DFT results

- tetragonal Sr2MgTeO6: DFT (r2SCAN) total spin moment per formula unit 0.00 μB
- Tl2Se3 (C2/c, No. 15): optB86b-vdW total spin moment per formula unit 0.00 μB
- Ti3V5Co8Cu3Si8 (Pmm2, No. 25): DFT (r2SCAN) total spin moment per formula unit 0.00 μB
- Mn2NiGe (P4/mmm): PBEsol+SOC (remark: other calculations of this phase find no net moment) total spin moment per formula unit 4.68 μB
- FrRuCl4F2 (P-1, No. 2): DFT (r2SCAN) (remark: not the ground state) total spin moment per formula unit 3.00 μB
- ScTiAg2 (Pmma, No. 51): PBEsol+SOC (remark: another spin order may be lower) total spin moment per formula unit 0.90 μB
- MnN (I-4m2, No. 119): revPBE total spin moment per formula unit 0.00 μB
- AgRuO3 (R-3c): DFT (r2SCAN) total spin moment per formula unit 0.00 μB
- Cs2AgLaCl6 (Fm-3m, No. 225): DFT (r2SCAN) total spin moment per formula unit 0.00 μB
- As2SO6 (P21212): r²SCAN+rVV10 total spin moment per formula unit 0.00 μB
- Ru4Rh5 (I4/mmm, No. 139): DFT (r2SCAN) total spin moment per formula unit 0.00 μB
- VPd6Pt3 (Pm, No. 6): DFT (r2SCAN) total spin moment per formula unit 0.1 μB